formula & space group & functional & remark & result \\
\hline
Ti4Rh5Ga & P4/mmm & DFT (r2SCAN) & - & average net Bader charge per Ti atom 1.47 e; average net Bader charge per Rh atom -1.27 e; average net Bader charge per Ga atom 0.44 e \\
Ca3PtAu2 & Cmmm, #65 & DFT (r2SCAN) & metallic, and in good metals electrons carry most of the heat & bulk-to-shear modulus ratio 2.34; longitudinal speed of sound 3.32 km/s; v_t 1.73 km/s; average acoustic velocity 1.94 km/s; Debye temperature 204 K; minimal lattice thermal conductivity (k_min) 0.47 W m⁻¹ K⁻¹ \\